{"formula": "HfZrCo", "sg": "Fmmm", "xc": "r²SCAN", "plasma energy ħω_p [eV]": 2.52, "square root of the mean-square Fermi velocity [×10⁵ m/s]": 2.44, "bulk resistivity × electron mean free path [×10⁻¹⁶ Ω m²]": 20.2, "ħω_p,min [eV]": 2.43, "largest principal value of ω_p [eV]": 2.62, "ρλ along the most favorable axis [×10⁻¹⁶ Ω m²]": 19.1}
{"formula": "amorphous silicon aluminum calcium oxynitride (Si0.63Al0.25Ca0.12O0.952N0.535)", "xc": "r2SCAN+rVV10", "remark": "a learned potential made the glass", "ρ [g/cc]": 2.843, "Young's modulus (Y) [GPa]": 131, "average cation coordination number": 4.33, "average distance between bonded atoms [angstrom]": 1.853, "per-atom formation energy [eV per atom]": -2.34}
{"formula": "hexagonal In1 N1 Zr2", "sg": "P63/mmc", "case": "+1% [0001] uniaxial strain, lateral dimensions fixed", "xc": "r2SCAN+SOC", "calculated E_g [eV]": 0.0}
{"formula": "tetragonal Cu1 I1 O6 Sr2", "sg": "I4/m", "xc": "r²SCAN", "interband part of Im ε(ω) at a photon energy of 0.5 eV": 6.1, "interband part of Im ε(ω) at a photon energy of 0.75 eV": 5.7, "interband part of Im ε(ω) at a photon energy of 1 eV": 4.6, "interband part of Im ε(ω) at a photon energy of 1.25 eV": 5.0, "interband part of Im ε(ω) at a photon energy of 1.5 eV": 5.6, "interband part of Im ε(ω) at a photon energy of 2 eV": 4.9}
{"formula": "monoclinic Bi1 Cl6 Y1", "sg": "C2", "xc": "r2SCAN with spin–orbit coupling", "spin splitting ΔE_VB [meV]": 15, "SOC-induced conduction-band spin splitting [meV]": 120}
{"formula": "cubic Ti2C", "xc": "PBEsol+DMFT", "largest long-lived d-shell local moment in the paramagnetic state [μB]": 0.043, "highest instantaneous on-site magnetic moment of the d electrons [μB]": 1.566}
{"formula": "orthorhombic C1 Hf3 N3 Ta1", "sg": "Pmmm", "xc": "HSE", "electronic density of states near the Fermi level (within about 0.2 eV) [states/eV per atom]": 0.249, "VRH shear modulus G [GPa]": 179.7, "E_VRH [GPa]": 447.8, "Hill-averaged Poisson ratio": 0.246, "isotropic aggregate V_P [km s⁻¹]": 6.190, "aggregate shear-wave velocity V_S [km s⁻¹]": 3.592}
{"formula": "monoclinic Cs3 Mo1 S3", "sg": "C2/m", "xc": "r2SCAN with spin–orbit coupling", "spin splitting ΔE_VB [meV]": 0.00, "linear-in-k valence-band spin-splitting parameter [eV Å]": 0.00, "SOC-induced conduction-band spin splitting [meV]": 0.00, "spin-splitting coefficient α_CB [eV Å]": 0.00}